DFT results

According to PBE, silver indium oxide (AgInO2) [R3m] has a unit-cell volume (hexagonal axes) of 176.3 Å³ and a number of formula units Z of 3.
At the MACE-MPA-0 (machine-learned potential) level, In2SbSe [P4/mmm] shows a unit-cell volume of 108.8 Å³ and a number of atoms in the cell of 4.